1. tetragonal Rb$_3$Nb$_8$O$_{12}$(001) surface [I4mm]: r²SCAN surface energy 0.17 J m⁻²